First-principles data

1. triclinic In7RhSe20 in #1: r2SCAN+rVV10 net magnetic moment 0.00 μB per atom